DFT results

A substitutional germanium impurity at the zirconium site in t-ZrO<sub>2</sub> was studied in HSE (remark: further charges may be stable), where its transition level above valence band (0/-2) equals 4.32 eV and its transition level below conduction band (0/-2) equals 1.40 eV.
Within HSE, a substitutional cobalt impurity at the aluminum site in zinc-blende AlP is found to have a transition level above valence band (0/-1) of 0.58 eV and a transition level below conduction band (0/-1) of 1.71 eV.
N on Se's site in rhombohedral AgBiSe2 [R-3m] was studied in r²SCAN with HSE06 band edges, where its transition level above valence band (0/-1) equals 0.00 eV and its transition level below conduction band (0/-1) equals 0.72 eV.
Within DD-RSH-CAM, Ga on Si's site in β-MoSi2 [P6222] is found to have a transition level above valence band (0/-1) of 0.00 eV and a transition level below conduction band (0/-1) of 0.37 eV.